At the HSE06 hybrid DFT level, RbLaS4 (P4/nbm, no. 125) shows a calculated minimum direct band gap of 2.75 eV, a calculated density of 3.68 g cm⁻³ and a formation energy ΔEcp relative to the most competing phases of 17 meV atom⁻¹.